First-principles data

zirconium silicon telluride (ZrSiTe) in P4/nmm; PBE; unit cell volume (Z = 2) 139.9 Å³; volume per atom 23.31 Å³
In6W4Se17 in P312; r2SCAN; volume of the conventional unit cell 683.6 Å³; number of formula units Z 1; volume per atom 25.32 Å³